DFT results

tetragonal Ag4Si in P-42_1c was studied in DFT (r2SCAN), where its ρ_calc equals 8.69 g/cm3.
Within DFT (r2SCAN), rhombohedral VP6O12 in R-3 is found to have a ρ_calc of 2.54 g/cm3, an E_compound − E_competing phases of 375 meV/atom, a cohesive energy (E_coh) of 4.84 eV atom⁻¹ and a N(EF) of 0.23 per eV per atom.
trigonal BaRhBiO6 in P-31c was studied in DFT (r2SCAN), where its ρ_calc equals 6.193 g/cm3, its average nearest-neighbor distance ⟨dNN⟩ equals 2.057 Å, its a-axis lattice constant equals 5.439 Å and its lattice parameter c equals 11.41 Å.
Within DFT (r2SCAN), orthorhombic Sc2SnTe4 in Pnma is found to have a ρ_calc of 5.54 g/cm3, an E_compound − E_competing phases of 39 meV/atom and a cohesive energy (E_coh) of 3.98 eV atom⁻¹.
Within r²SCAN+rVV10, monoclinic B4O5F2 in C2/m (remark: elastically unstable) is found to have a ρ_calc of 2.20 g/cm3.
Within DFT (r2SCAN), monoclinic HfGe2O6 in C2/c (non-spin-polarized) is found to have a ρ_calc of 5.53 g/cm3 and a cohesive energy (E_coh) of 5.89 eV atom⁻¹.
M-TbTaO4 was studied in DFT (r2SCAN), where its ρ_calc equals 9.04 g/cm3 and its E_compound − E_competing phases equals -66 meV/atom.
Al27Si9.1B7.4O30N26.6 glass was studied in r²SCAN+rVV10 (remark: a learned potential made the glass), where its volumetric mass density equals 2.951 g/cm3, its elastic modulus (E) equals 175.185 GPa, its cation coordination number (mean) equals 4.085, its average bond length equals 1.770 Å and its energy of formation equals -2.129 eV atom⁻¹.
Within r²SCAN+rVV10, amorphous Ge26Se52Te22 (remark: a learned potential made the glass) is found to have a density d of 4.49 g/cm3.
Within DFT (r2SCAN), TaV3Ir2Co4 in Pmn21 is found to have a ρ_calc of 12.66 g/cm3, an average nearest-neighbor distance ⟨dNN⟩ of 2.366 Å, an a-axis lattice constant of 5.831 Å, a b of 6.543 Å and a lattice parameter c of 6.561 Å.
Experimentally, FeS2 (Pnnm) has a density of 4.9 g/cm³ (marcasite, specific gravity) and a cohesive energy of 3.92 eV per atom (marcasite). orthorhombic FeS2 was studied in DFT (r2SCAN), where its ρ_calc equals 4.93 g/cm3, its E_compound − E_competing phases equals -94 meV/atom and its cohesive energy (E_coh) equals 4.04 eV atom⁻¹.
tetragonal Hg4SSe3 in P-4m2 was studied in DFT (r2SCAN), where its ρ_calc equals 7.762 g/cm3, its average nearest-neighbor distance ⟨dNN⟩ equals 2.639 Å, its a-axis lattice constant equals 4.328 Å, its lattice parameter c equals 12.24 Å and its average nearest-neighbor distance at the 4-coordinate Hg site equals 2.650 Å.